r²SCAN with HSE06 band edges gives a Tb substitutional on Zr (Tb_Zr) in orthorhombic O12P2WZr2 (remark: further charges may be stable) a N_unpaired (excluding 4f, q = 0) of 1 and a N_unpaired (excluding 4f, q = -1) of 0.00.